DFT results

Ti3Al (trititanium aluminide) (P63/mmc)
functional: PBEsol
volume of the conventional unit cell: 128.7 Å³
number of atoms in the cell: 8
volume per atom: 16.09 Å³

Fe4CoNiB4 (C2/m)
functional: r2SCAN
volume of the conventional unit cell (Z = 2): 177.2 Å³

Sc6AlGaO (P4/nmm)
functional: r2SCAN
volume of the conventional unit cell: 339.1 Å³
number of formula units Z: 2

Hf3Ge2 (P4/mbm)
functional: rev-vdW-DF2
volume of the conventional unit cell (Z = 2): 186.2 Å³

MgHg3S4 (P-43m)
functional: r2SCAN
volume of the conventional unit cell: 200.7 Å³
number of formula units Z: 1

UMoIr6 (P4/mmm)
functional: r2SCAN
volume of the conventional unit cell: 123.8 Å³
number of formula units Z: 1

ScAlTaNbO8 (Cm)
functional: PBEsol
volume of the conventional unit cell: 305.3 Å³
number of atoms in the cell: 24

Sr6(O2)7 (C2/m)
functional: r2SCAN
volume of the conventional unit cell (Z = 2): 577.6 Å³

BaSr3PBr5 (Imm2)
functional: PBEsol
volume of the conventional unit cell: 680.1 Å³
number of formula units Z: 2
volume per atom: 34.00 Å³

PtPd (P-6m2)
functional: TM
volume of the conventional unit cell (2 atoms): 29.84 Å³
volume per atom: 14.92 Å³

HfTa3N6 (P21/m)
functional: r2SCAN
volume of the conventional unit cell (Z = 2): 217.6 Å³

PtAu3 (P4/mmm)
functional: PET-OMAD-S (machine-learned potential)
volume of the conventional unit cell (Z = 1): 65.54 Å³

Mg3HgGe2Se8 (C2)
functional: PBE
volume of the conventional unit cell: 763.3 Å³
number of formula units Z: 2

NaSH (sodium hydrogen sulfide) (Pbcm)
functional: PBEsol+D3(BJ)
volume of the conventional unit cell (12 atoms): 184.9 Å³
volume per atom: 15.41 Å³

Mo2S3Se (P3m1)
functional: GFN1-xTB (tight binding)
remark: doubtful: it relaxed to a cell whose proportions differ from the given one's by over 8%
volume of the conventional unit cell: 110.7 Å³
number of formula units Z: 1

Na2BeCl4 (sodium tetrachloroberyllate) (P21/m)
functional: PBE
volume of the conventional unit cell: 339.2 Å³
number of formula units Z: 2

Hf4NiAl (I422)
functional: AM05
volume of the conventional unit cell: 221.0 Å³
number of atoms in the cell: 12

Pb2STe (Pmc21)
functional: AM05
volume of the conventional unit cell: 300.1 Å³
number of atoms in the cell: 8

Al2TeSe (Cm)
functional: optB88-vdW
volume of the conventional unit cell: 697.1 Å³
number of formula units Z: 6

BaSrHfS4 (Cmcm)
functional: PBEsol
volume of the conventional unit cell: 724.5 Å³
number of formula units Z: 4
volume per atom: 25.88 Å³

Lu4S (R-3m)
functional: MS1
volume of the conventional unit cell (hexagonal axes, 15 atoms): 387.0 Å³

Ta5Pt3Si8 (Pm)
functional: r2SCAN
volume of the conventional unit cell (Z = 1): 241.3 Å³
volume per atom: 15.08 Å³

CrV2O5 (Cc)
functional: r2SCAN
volume of the conventional unit cell (Z = 4): 321.3 Å³

Th3NpO4Se4 (I4mm)
functional: PBEsol
volume of the conventional unit cell: 437.9 Å³
number of formula units Z: 2
volume per atom: 18.25 Å³